Calculated properties

Within r2SCAN, KBaCo4P4 (Cmmm) is found to have a unit cell volume (Z = 2) of 353.6 Å³.
Within HSE06+D3, alpha-HfNI is found to have a cell volume V of 137.2 Å³ and a number of atoms in the cell of 6.